First-principles data

monoclinic Ag2Ba2CuF14Zn (space group No. 15) was studied in r2SCAN+U, where its Ag 4d orbital occupancy per atom equals 8.9, its centre of gravity of the occupied Ag 4d states with respect to the top of the valence band equals -3.60 eV, its Ba 5p orbital occupancy per atom equals 6.0, its centre of gravity of the occupied Ba 5p states with respect to the top of the valence band equals -9.33 eV, its Cu 3d orbital occupancy per atom equals 9.1 and its centre of gravity of the occupied Cu 3d states with respect to the top of the valence band equals -2.53 eV.
Within r²SCAN, triclinic CuSe2Y (space group No. 1) is found to have an Y 4d orbital occupancy per atom of 1.8, a Cu 3d orbital occupancy per atom of 9.8, a centre of gravity of the occupied Cu 3d states with respect to the top of the valence band of -1.83 eV, a Se 4p orbital occupancy per atom of 4.8 and a centre of gravity of the occupied Se 4p states with respect to the top of the valence band of -2.93 eV.
Within r2SCAN+rVV10, tetragonal Br7Cs2Hg2Rb (space group No. 139) is found to have a Br 4p orbital occupancy per atom of 5.6 and a centre of gravity of the occupied Br 4p states with respect to the top of the valence band of -1.68 eV.
La3GaI3 (space group I4132) was studied in r2SCAN+rVV10, where its La 5d orbital occupancy per atom equals 2.1, its mean energy of the filled lanthanum 5d states measured from the Fermi level equals -2.26 eV, its La 4f orbital occupancy per atom equals 0.1, its mean energy of the filled lanthanum 4f states measured from the Fermi level equals -2.00 eV, its Ga 4s orbital occupancy per atom equals 1.2 and its mean energy of the filled gallium 4s states measured from the Fermi level equals -5.42 eV.
orthorhombic Ni8Sn2Zn (space group No. 71) was studied in r²SCAN, where its Ni 3d orbital occupancy per atom equals 8.9, its mean energy of the filled nickel 3d states measured from the Fermi level equals -1.87 eV, its Zn 3d orbital occupancy per atom equals 10, its mean energy of the filled zinc 3d states measured from the Fermi level equals -7.29 eV, its Sn 5s orbital occupancy per atom equals 1.5 and its mean energy of the filled tin 5s states measured from the Fermi level equals -8.36 eV.
tetragonal B2Ir5Sc2W (space group No. 127) was studied in r²SCAN, where its B 2p orbital occupancy per atom equals 2.6 and its mean energy of the filled boron 2p states measured from the Fermi level equals -5.25 eV.
Within r²SCAN, Cr12P7 (space group P-6) is found to have a Cr 3d orbital occupancy per atom of 5.2, a mean energy of the filled chromium 3d states measured from the Fermi level of -2.29 eV, a P 3p orbital occupancy per atom of 3.7 and a mean energy of the filled phosphorus 3p states measured from the Fermi level of -4.81 eV.
rhombohedral TlPF6 (thallium hexafluorophosphate) (space group No. 148) was studied in r²SCAN, where its F 2p orbital occupancy per atom equals 5.5 and its centre of gravity of the occupied F 2p states with respect to the top of the valence band equals -3.05 eV.
Within r²SCAN, Rb3CdPb4 (space group Pmmn) is found to have a Rb 4p orbital occupancy per atom of 6.0, a mean energy of the filled rubidium 4p states measured from the Fermi level of -13.26 eV, a Cd 4d orbital occupancy per atom of 10, a mean energy of the filled cadmium 4d states measured from the Fermi level of -9.55 eV, a Pb 6s orbital occupancy per atom of 1.8 and a mean energy of the filled lead 6s states measured from the Fermi level of -8.67 eV.
Within r²SCAN, tetragonal Pt3Si4VY2 (space group No. 115) is found to have a Si 3p orbital occupancy per atom of 3.0 and a mean energy of the filled silicon 3p states measured from the Fermi level of -3.95 eV.
Cu3Au-type MnPd3 was studied in r²SCAN, where its Mn 3d orbital occupancy per atom equals 5.4, its mean energy of the filled manganese 3d states measured from the Fermi level equals -2.98 eV, its Pd 4d orbital occupancy per atom equals 9.4 and its mean energy of the filled palladium 4d states measured from the Fermi level equals -2.70 eV.
hexagonal Ge3La2Rh (space group No. 191) was studied in r²SCAN, where its Ge 4s orbital occupancy per atom equals 1.3, its mean energy of the filled germanium 4s states measured from the Fermi level equals -8.80 eV, its Ge 4p orbital occupancy per atom equals 2.8 and its mean energy of the filled germanium 4p states measured from the Fermi level equals -2.88 eV.